Computed values

| crystal | symmetry | system | method | result |
|---|---|---|---|---|
| Zr2Se | Pnnm | temperature: 300 K | r²SCAN | median group velocity of heat-carrying phonons along the direction of highest thermal conductivity 1.8 km/s; median relaxation time τ of the heat carriers in the direction of maximum thermal conductivity 12 ps |
| Ca3ScRhO6 | R-3c | temperature: 300 K | r²SCAN | median group velocity of heat-carrying phonons along the direction of highest thermal conductivity 3.1 km/s; median relaxation time τ of the heat carriers in the direction of maximum thermal conductivity 3.2 ps |
| Sc4Te5Se | C2/m | temperature: 300 K | r2SCAN+rVV10 | median group velocity of heat-carrying phonons along the direction of highest thermal conductivity 1.3 km/s; median relaxation time τ of the heat carriers in the direction of maximum thermal conductivity 13 ps |
| c-trizirconium tetranitride | I-43d | temperature: 600 K | r²SCAN | median group velocity of heat-carrying phonons 2.7 km/s |
| Y4C7 | P21/c | at 600 K | r²SCAN | median group velocity of heat-carrying phonons along the direction of highest thermal conductivity 2.1 km/s; median relaxation time τ of the heat carriers in the direction of maximum thermal conductivity 3.9 ps |
| Ti2S | Pnnm | temperature: 600 K | r²SCAN | median group velocity of heat-carrying phonons along the direction of highest thermal conductivity 2.7 km/s; median relaxation time τ of the heat carriers in the direction of maximum thermal conductivity 4.1 ps |
| Cs2Gd6N2Te7 | C2/m | temperature: 300 K | r2SCAN+rVV10 | κ-weighted median phonon group velocity for transport along the least conductive direction 0.93 km/s; median τ_ph (heat carriers, lowest-κ direction) 20 ps |
| RbMgI3 (rubidium magnesium triiodide) | Pnma | temperature: 300 K | r2SCAN+rVV10 | κ-weighted median phonon group velocity for transport along the least conductive direction 1.2 km/s; median τ_ph (heat carriers, lowest-κ direction) 9.9 ps |
| MgZnSi2O6 | C2/c | temperature: 600 K | r²SCAN | κ-weighted median phonon group velocity for transport along the least conductive direction 2.2 km/s; median τ_ph (heat carriers, lowest-κ direction) 3.0 ps |
| CsErZnSe3 | Cmcm | temperature: 600 K | r2SCAN+rVV10 | κ-weighted median phonon group velocity for transport along the least conductive direction 1.1 km/s; median τ_ph (heat carriers, lowest-κ direction) 8.4 ps |
| SrB5O7F3 | Cmc21 | at 600 K | r²SCAN | median group velocity of heat-carrying phonons 2.1 km/s |
| HgVO3 | P-1 | temperature: 300 K | r2SCAN+rVV10 | median group velocity of heat-carrying phonons along the direction of highest thermal conductivity 1.7 km/s; median relaxation time τ of the heat carriers in the direction of maximum thermal conductivity 1.3 ps |